Compound	Symmetry	Functional	min. optical phonon freq. at Γ (imag. as negative) [cm-1]
Pt4VMnTi2	Cmmm	SevenNet-l3i5 (machine-learned potential)	12.43